We ran r2SCAN meta-GGA on CaPtInSn (space group Amm2) and found that its ratio of absorption cross-section to particle volume for a small sphere suspended in water at wavelengths of 400 to 700 nm is 17 μm²/μm³ and its ratio of absorption cross-section to particle volume for a small sphere suspended in water at wavelengths of 700 to 1350 nm is 6.2 μm²/μm³.
We ran r2SCAN meta-GGA on Y2NiGe6 (space group Amm2) and found that its ratio of absorption cross-section to particle volume for a small sphere suspended in water at wavelengths of 400 to 700 nm is 13 μm²/μm³ and its ratio of absorption cross-section to particle volume for a small sphere suspended in water at wavelengths of 700 to 1350 nm is 4.1 μm²/μm³.
We ran r2SCAN meta-GGA on CaLaPdZn (space group Amm2) and found that its ratio of absorption cross-section to particle volume for a small sphere suspended in water at wavelengths of 400 to 700 nm is 29 μm²/μm³ and its ratio of absorption cross-section to particle volume for a small sphere suspended in water at wavelengths of 700 to 1350 nm is 5.4 μm²/μm³.
We ran r2SCAN meta-GGA on La2CuAg2 (space group Amm2) and found that its ratio of absorption cross-section to particle volume for a small sphere suspended in water at wavelengths of 400 to 700 nm is 29 μm²/μm³ and its ratio of absorption cross-section to particle volume for a small sphere suspended in water at wavelengths of 700 to 1350 nm is 4.3 μm²/μm³.
When Ti2CuZn (space group Fm-3m) is calculated with r2SCAN meta-GGA, the ratio of absorption cross-section to particle volume for a small sphere suspended in water at wavelengths of 400 to 700 nm is 17 μm²/μm³ and the ratio of absorption cross-section to particle volume for a small sphere suspended in water at wavelengths of 700 to 1350 nm is 6.6 μm²/μm³.
When Mn6FeRu (space group Cmmm) is calculated with r2SCAN meta-GGA, the ratio of absorption cross-section to particle volume for a small sphere suspended in water at wavelengths of 400 to 700 nm is 11 μm²/μm³ and the ratio of absorption cross-section to particle volume for a small sphere suspended in water at wavelengths of 700 to 1350 nm is 3.9 μm²/μm³.
When Sb3O2S2 (space group C2/m) is calculated with r2SCAN+rVV10, the ratio of absorption cross-section to particle volume for a small sphere suspended in water at wavelengths of 400 to 700 nm is 6.6 μm²/μm³ and the ratio of absorption cross-section to particle volume for a small sphere suspended in water at wavelengths of 700 to 1350 nm is 6.2 μm²/μm³.
We ran r2SCAN+rVV10 on Sr2InBi4 (space group P-4m2) and found that its ratio of absorption cross-section to particle volume for a small sphere suspended in water at wavelengths of 400 to 700 nm is 17 μm²/μm³ and its ratio of absorption cross-section to particle volume for a small sphere suspended in water at wavelengths of 700 to 1350 nm is 8.7 μm²/μm³.
We ran r2SCAN meta-GGA on BaSrAg (space group I4mm) and found that its ratio of absorption cross-section to particle volume for a small sphere suspended in water at wavelengths of 400 to 700 nm is 43 μm²/μm³ and its ratio of absorption cross-section to particle volume for a small sphere suspended in water at wavelengths of 700 to 1350 nm is 7.4 μm²/μm³.
We ran r2SCAN meta-GGA on Cu2Ga3 (space group C2/c) and found that its ratio of absorption cross-section to particle volume for a small sphere suspended in water at wavelengths of 400 to 700 nm is 9.1 μm²/μm³ and its ratio of absorption cross-section to particle volume for a small sphere suspended in water at wavelengths of 700 to 1350 nm is 2.6 μm²/μm³.
We ran r2SCAN+rVV10 on Sr2La4As3N2 (space group I4/mmm) and found that its ratio of absorption cross-section to particle volume for a small sphere suspended in water at wavelengths of 400 to 700 nm is 6.7 μm²/μm³ and its ratio of absorption cross-section to particle volume for a small sphere suspended in water at wavelengths of 700 to 1350 nm is 1.6 μm²/μm³.
When Ag4InP10 (space group R3m) is calculated with r2SCAN meta-GGA, the ratio of absorption cross-section to particle volume for a small sphere suspended in water at wavelengths of 400 to 700 nm is 5.7 μm²/μm³ and the ratio of absorption cross-section to particle volume for a small sphere suspended in water at wavelengths of 700 to 1350 nm is 2.7 μm²/μm³.